Simulation summary

We ran r2SCAN+DMFT at 600 K with a fixed double counting on MnCo₂Ge (space group Pmn2₁) (double counting: fixed, bands: r2scan, kelvin: 600) and found that its magnetic ions' share of the states at the poorer edge of the gap by DMFT, taken as 0 if there is no gap or a wide band sets it is 0.00 % and its mean lasting moment of the Mn atoms by DMFT is 2.86 μB.
When the Sᵢ defect in TiBa₃S₅ (space group I4/mcm) is calculated with r2SCAN+rVV10 with HSE06 band edges, the zero phonon line (hole capture at charge -2) is 1.75 eV, the relaxation energy (hole capture at charge -2) is 0.91 eV, the mean phonon energy (hole capture at charge -2) is 25 meV, the lower bound on the Huang Rhys factor (hole capture at charge -2) is 36.9, the classical barrier to nonradiative capture (hole capture at charge -2) is 0.19 eV and the emission peak if radiative (hole capture at charge -2) is 0.84 eV.
We ran LAK on Mg6IrAg2 (space group P-3m1) and found that its density of states within about 0.2 eV of the Fermi level is 0.360 states/eV per atom.
When InCa₅ (space group C2/m) is calculated with r2SCAN meta-GGA, the energy above hull is 68 meV/atom, the cohesive energy is 2.33 eV/atom and the density is 2.29 g/cm³.
When Al₂YSi₂ (space group P-3m1) is calculated with r2SCAN meta-GGA, the depth of absorption at 30.4 nm by TDDFT is 34.2 nm, the depth of absorption at 58.4 nm by TDDFT is 161.7 nm, the reflectance at 30.4 nm by TDDFT is 0.66 %, the reflectance at 58.4 nm by TDDFT is 2 % and the depth of absorption at 30.4 nm over that at 58.4 nm is 0.212.
We ran r2SCAN+D4 on CsCaN3O6 (space group R3) and found that its volume is 15.2 Å³/atom.
We ran r2SCAN meta-GGA on LiCl·H₂O (space group Cmcm) and found that its hole mass (along b) is 1.2 m_e, its hole mass (along c) is 3.8 m_e and its hole mass (along a) is 10 m_e.
We ran r2SCAN meta-GGA on Y₄ON₃ (space group R-3m) and found that its magnetic moment is 0.00 μB/atom.
We ran r2SCAN meta-GGA on Y₄Gd₃CaBa₄O₁₅ (space group Pm) (remark: the magnetic order is undecided) and found that its largest atomic moment is 6.86 μB, its magnetisation is 0.21 T and its lead of parallel spins over the best other order is 0.0 meV per magnetic atom.
We ran HSE06+BSE on TiLa₂MgO₆ (space group C2/m) (remark: doubtful) and found that its binding energy of the lowest direct exciton is 0.765 eV, its energy of the lowest bright exciton is 4.507 eV and its refractive index at 589 nm with excitons is 2.274.
We ran r2SCAN meta-GGA on ScY (space group Pmma) and found that its absorption of a small sphere in water (400 to 700 nm) is 18 μm²/μm³ and its absorption of a small sphere in water (700 to 1350 nm) is 6.1 μm²/μm³.
We ran HSE06 hybrid DFT on CdP₂ (space group Pna2₁) (P = 2 GPa) and found that its longest distance from P to its first shell of neighbours is 2.185 Å and its change in volume is -2.966 %.
We ran r2SCAN+rVV10 on a film of LiF(100) on SiGe(110) and found that its work of separation is 0.196 J/m², its shortest distance across is 3.08 Å and its interface dipole is -0.257 eV.
When a (101)-oriented surface of double perovskite Sc₂MnNiO₆ is calculated with r2SCAN+U, the surface energy is 1.75 J/m2.
We ran PBEsol+DMFT on a nanosheet of NbSe₂Cl₂ (uniaxial strain of +2% in the sheet plane, transverse to the shortest primitive vector, no Poisson relaxation) and found that its largest lasting moment of a d shell in the paramagnet is 0.000 μB and its largest instantaneous moment of a d shell is 1.579 μB.
When NbCo₂Sr₃O₉ (space group C2) is calculated with r2SCAN+U and HSE06, the strongest infrared line is 270 cm-1, the strongest infrared line's intensity is 4555 km/mol, the total infrared intensity is 34127 km/mol and the highest polar longitudinal frequency is 831 cm-1.
When the F_S defect in Se₂S (space group C2) is calculated with r2SCAN+rVV10 with HSE06 band edges, the transition level above valence band (+1/0) is 0.39 eV, the transition level below conduction band (+1/0) is 1.66 eV, the transition level above valence band (0/-1) is 1.08 eV and the transition level below conduction band (0/-1) is 0.97 eV.
When PtPd₅Ca₈ (space group I-4) is calculated with r2SCAN meta-GGA, the nearest neighbours (Ca–Pd) is 2.90 Å and the nearest neighbours (Ca–Pt) is 2.90 Å.
We ran r2SCAN meta-GGA on AlAg₄Mg (space group Amm2) and found that its field gradient Vzz (Mg) is -0.27 ×10²¹ V/m², its field gradient's asymmetry (Mg) is 0.25, its quadrupole coupling size (Mg) is 1.29 MHz, its highest NQR line (Mg) is 0.383 MHz, its field gradient Vzz (Al) is 0.36 ×10²¹ V/m² and its field gradient's asymmetry (Al) is 0.32.
We ran r2SCAN+rVV10 on TaOF3 (space group Cmcm) (at 300 K) and found that its median free path (heat carriers) is 15 nm, its median speed (heat carriers) is 4.2 km/s and its median lifetime (heat carriers) is 3.2 ps.
When ZrHfSr₂As₄ (space group P2/m) is calculated with r2SCAN meta-GGA, the plasma frequency is 1.63 eV, the rms Fermi velocity is 4.93 ×10⁵ m/s, the resistivity times mean free path is 94.9 ×10⁻¹⁶ Ω m², the lowest plasma frequency is 1.41 eV, the highest plasma frequency is 1.80 eV and the resistivity times mean free path along best axis is 79.7 ×10⁻¹⁶ Ω m².
When Au₂BaGeS₂Se₂ (space group P2₁2₁2) (lattice parameters set to SrAu₂GeS₂Se₂ values) is calculated with mBEEF, the electron effective mass is 0.33 m_e.
When Am₃CeO₈ (space group R-3m) is calculated with r2SCAN meta-GGA, the theoretical whole band gap of the insulating spin is 2.66 eV.
We ran r2SCAN shifted to the HSE06 gap on MoIn₂Ba₃O₉ (space group P-3m1) and found that its refractive index at long wavelengths is 2.15, its electronic permittivity is 4.63, its refractive index at 589 nm is 2.23, its birefringence at long wavelengths is 0.007, its birefringence at 589 nm is 0.008 and its Abbe number is 17.